According to r2SCAN shifted to the HSE06 gap, SrGa4O7 (space group Pmn2_1) has an onset of direct absorption at 1 per μm of 4.54 eV, a calculated onset above band gap of 0.08 eV, an onset of direct absorption at 10 per μm of 5.23 eV, a direct absorption at 589 nm of 0.00 per μm and an efficiency of an ideal solar cell 0.5 μm thick by direct absorption of 0.0 %. According to PBEsol, IrSbTe (space group P2_13) has a volume of 21.9 Å³ per atom. According to r2SCAN+U, InCrTeO6 (space group P-31c) has a Curie Weiss temperature of -33 K. At the r2SCAN+rVV10 level, At2Br (space group C2) shows a density of 6.65 g/cm³ and a formation energy with spin-orbit coupling of -0.122 eV/atom. According to r2SCAN, Sr2Ni4InSn3 (space group P-4m2) has a width of hyperbolic range of 0.00 eV and a mean interband ε2 from 800 to 2500 nm of 31. According to r2SCAN, Ra2NbF8 (space group Cm) has a net magnetic moment of 0.00 μB per atom. At the HSE06 level, CrVO4-type FePO4(0 1 0) surface (top layer half a plane of Fe, then 2 O, from the bulk band edges) shows a surface ionization energy of 9.92 eV. At the HSE06 + SOC level, PtGeSe (space group Pca21) shows a undoped conductivity over relaxation time (a, 600 K) of 0.0016 ×10¹⁸ per Ω m s, a undoped conductivity over relaxation time (a, 900 K) of 0.055 ×10¹⁸ per Ω m s, a undoped conductivity over relaxation time (b, 600 K) of 0.0016 ×10¹⁸ per Ω m s, a undoped conductivity over relaxation time (b, 900 K) of 0.055 ×10¹⁸ per Ω m s, a undoped conductivity over relaxation time (c, 600 K) of 0.0016 ×10¹⁸ per Ω m s and a undoped conductivity over relaxation time (c, 900 K) of 0.059 ×10¹⁸ per Ω m s. According to r2SCAN, Sr3Rh2Zn9 (space group Immm) has an absorption of a small sphere in water (400 to 700 nm) of 24 μm²/μm³ and an absorption of a small sphere in water (700 to 1350 nm) of 4.9 μm²/μm³. According to r2SCAN + SOC, p-type carriers in Zn2GeSiAs4 (space group I-42m) (remark: The undoped crystal's own electrons and holes change the coefficient by 10 μV/K or more up to 10¹⁹ per cm³ at 300 K, up to 10²⁰ at 600 K and up to 10²⁰ at 900 K, and the second set's often at heavier doping and lower temperature too. Those values, of which some even have their sign reversed, hang on the overlap, and on giving electrons and holes the same relaxation time. r2SCAN can close a real gap. HSE06 gives these bands a gap of 0.35 eV) has a Seebeck coefficient at 600 K (doping 1e+18 per cm³) of -33 μV/K, a Seebeck coefficient at 600 K (doping 1e+19 per cm³) of 17 μV/K, a Seebeck coefficient at 600 K (doping 1e+20 per cm³) of 160 μV/K and a Seebeck coefficient at 600 K (doping 1e+21 per cm³) of 77 μV/K. At the LAK level, W5Ag3 (space group C2/m) shows a density of states within about 0.2 eV of the Fermi level of 0.636 states/eV per atom. At the r2SCAN + SOC level, Y4C3 (space group I-43d) (remark: The undoped crystal's own electrons and holes change the coefficient by 10 μV/K or more up to 10¹⁸ per cm³ at 900 K, and the second set's often at heavier doping and lower temperature too. Those values hang on the gap, and on giving electrons and holes the same relaxation time. r2SCAN usually makes a gap too narrow. HSE06 gives these bands a gap of 1.13 eV) shows a undoped Seebeck coefficient with scattering by density of states (600 K) of 237 μV/K and a undoped Seebeck coefficient with scattering by density of states (900 K) of 219 μV/K. At the r2SCAN+rVV10 with HSE06 band edges level, cobalt at the cadmium position in Cd3SeS2 (space group Fdd2) (16b (0.01, 0.08, 0.5)) (remark: further charges may be stable) shows a transition level above valence band (+1/0) of 0.15 eV and a transition level below conduction band (+1/0) of 1.75 eV. At the r2SCAN+rVV10 with HSE06 band edges level, oxygen at the phosphorus position in Sr2ZnSbP (space group P2_1/m) shows a transition level above valence band (+1/0) of 0.62 eV, a transition level below conduction band (+1/0) of 0.38 eV, a transition level above valence band (0/-1) of 0.84 eV and a transition level below conduction band (0/-1) of 0.16 eV. According to PBEsol, hexagonal LiO (space group P6_3/mmc) has a lowest optical phonon at the zone centre (negative if imaginary) of 134.4 cm⁻¹ and a lattice thermal conductivity across the c axis at 300 K of 6.614 W/(m K). At the PBE0 level, CsSrLaF6 (space group I4mm) shows a calculated least direct gap of 8.26 eV and a density of 4.58 g/cm³. According to HSE06, C4H14Br4N2Pb (space group P-1) has a calculated band gap of 3.25 eV. According to r2SCAN+rVV10, CaYAgTe2Se (space group Cmcm) has a rms displacement at 298 K (Ag, a) of 0.134 Å, a rms displacement at 298 K (Ag, b) of 0.123 Å, a rms displacement at 298 K (Ag, c) of 0.125 Å, a rms displacement at 298 K (Ca, a) of 0.116 Å, a rms displacement at 298 K (Ca, b) of 0.128 Å and a rms displacement at 298 K (Ca, c) of 0.161 Å. At the MS1 level, a neutral arsenic-on-cadmium antisite in Cs2SrCdAs2 (space group P-4m2) (48-atom supercell) shows a net spin moment of the cell of 1 μB and a largest spin moment on one atom of 0.182 μB. According to r2SCAN, RbYRuH6 (space group F-43m) has a lowest optical phonon at the zone centre (negative if imaginary) of 63.23 cm⁻¹, a mean electronic relative permittivity of 4.858, a long-wavelength refractive index (mean over directions) of 2.204 and a birefringence (extraordinary less ordinary index) of 0.000. At the r2SCAN+rVV10 with HSE06 band edges level, the La4Ti3O12(10-14) (R-3)/TlCl(100) (Pm-3m) interface shows a valence offset (film less substrate) of -0.463 eV and a conduction offset (film less substrate) of 1.77 eV. At the r2SCAN level, γ-NaAlO2 shows an energy above hull of 0.0 meV/atom, a cohesive energy of 5.40 eV/atom and a density of 2.74 g/cm³. Experiment gives NaAlO2 (Pna21) a density of 2.69 g/cm³. According to MS-B86bl, Mn4GaC (space group I422) (remark: not the ground state; doubtful) has a formation energy of 0.57 eV per atom. According to r2SCAN, Fe3Co(1 0 1) surface (space group I4/mmm) (top layer half a plane of Fe, then Fe, Fe and Co) has a moment within spheres of topmost atoms (Fe) of 3.10 μB and a moment within spheres of topmost atoms (Co) of 1.93 μB. According to LAK, ordered Ga0.4Sc0.6N (space group C2/m) has a calculated smallest direct gap of 2.135 eV. According to r2SCAN with HSE06 band edges, C on O's site in Hf2ON2 (space group P1) (site 1a at 0.22 0.74 0.21, in the growth that favours it most) (remark: further charges may be stable) has a formation energy with Fermi level in mid gap of 3.47 eV. According to r2SCAN, Mg2RhAu (space group P4/mmm) has a states at Fermi level with spin-orbit coupling of 0.23 per eV per atom. At the r2SCAN level, Rh2CuBi (space group Fm-3m) shows a net spin moment (with spin-orbit coupling) of 0.06 μB per formula unit. At the r2SCAN level, Ca2LaSc (space group P4mm) shows a magnetisation of 0.012 T and a spin polarisation at Fermi level of -13 %. According to r2SCAN + SOC, NbCoNiRh (space group Pmmm) has a spin magnetisation of 0.19 T. At the HSE06 + SOC level, electrons in SrAl2Ge2 (space group P-3m1) shows a highest power factor over relaxation time (300 K) of 13 ×10¹⁰ W/(m K² s), a highest power factor over relaxation time (600 K) of 40 ×10¹⁰ W/(m K² s) and a highest power factor over relaxation time (900 K) of 73 ×10¹⁰ W/(m K² s). At the MACE-MPA-0+D3(BJ) (machine-learned potential) level, Ga3P2As (space group P3m1) (+3% biaxial strain in the (0001) plane) shows a volume of 22.0 Å³ per atom.